Calculated properties

orthorhombic La(CN<sub>2</sub>)F in Cmcm, La 3d core level, reference: fcc lanthanum, in space group 225; DFT (r2SCAN); initial-state component of the XPS chemical shift: -1.72 eV
orthorhombic LaLuO<sub>3</sub> in Pnma, La 3d core level, reference: fcc lanthanum, in space group 225; DFT (r2SCAN); initial-state component of the XPS chemical shift: -3.04 eV